Simulation summary

Ti7Ta8WC16 (P-1) / r²SCAN / energy of formation: -0.8 eV/atom